1. MgZnSnSe4 (I-4, #82), CB electrons: HSE06+SOC Seebeck coefficient at 600 K (doping 1e+18 per cm³) -388 μV/K, Seebeck coefficient at 600 K (doping 1e+19 per cm³) -201 μV/K, Seebeck coefficient at 600 K (doping 1e+20 per cm³) -78 μV/K
2. CaZrSn2O7 (C2, #5): DFT (r2SCAN) volume 15.3 Å³ per atom
3. CaMgPt2Ga2 (P-3m1): DFT (r2SCAN) width of hyperbolic range 0.00 eV, mean interband ε2 from 800 to 2500 nm 17
4. Sc5CoGa4 (P4/mmm): SevenNet-0 (machine-learned potential) elastic constant C44 21.83 GPa, Poisson's ratio (Hill average) 0.406, longitudinal speed of sound in a polycrystal 4.348 km/s, transverse speed of sound in a polycrystal 1.726 km/s, elastic Debye temperature 220.4 K